{"formula": "PbNi2ScO6", "sg": "R3", "xc": "HSE06 hybrid DFT", "computed spin-resolved band gap (one channel) [eV]": 3.29}
{"formula": "NiAu2ScO6", "sg": "C2/c", "xc": "HSE06 hybrid DFT", "computed spin-resolved band gap (one channel) [eV]": 2.66}
{"formula": "Rb3AgMg2Br9", "sg": "P-3m1", "xc": "HSE06 hybrid DFT", "computed spin-resolved band gap (one channel) [eV]": 3.90}
{"formula": "YCu6O8Br", "sg": "Fm-3m", "xc": "HSE06 hybrid DFT", "computed spin-resolved band gap (one channel) [eV]": 2.39}
{"formula": "LaAg2ZnF8", "sg": "P-1", "xc": "HSE06 hybrid DFT", "computed spin-resolved band gap (one channel) [eV]": 5.09}
{"formula": "TlCu6O8Cl", "sg": "Fm-3m", "xc": "HSE06 hybrid DFT", "computed spin-resolved band gap (one channel) [eV]": 2.24}
{"formula": "CdSc3(BO3)4", "sg": "R32", "xc": "HSE06 hybrid DFT", "computed spin-resolved band gap (one channel) [eV]": 5.60}
{"formula": "Y2NiFeO6", "sg": "P2_1/c", "xc": "HSE06 hybrid DFT", "computed spin-resolved band gap (one channel) [eV]": 3.72}
{"formula": "BaAg2RhCl8", "sg": "P-1", "xc": "HSE06 hybrid DFT", "computed spin-resolved band gap (one channel) [eV]": 2.98}
{"formula": "Bi5Ga2O12", "sg": "C2/m", "xc": "HSE06 hybrid DFT", "computed spin-resolved band gap (one channel) [eV]": 1.93}